Computed values

Compound, Symmetry, Method, Result
Pt4SSe6Te, P3m1, r2SCAN+D3(BJ), unit cell volume 253.5 Å³; number of formula units Z 1
Sc-Mn-Rh compound ScMnRh2, P4/mmm, DFT-r2SCAN, cell volume V (4 atoms) 60.68 Å³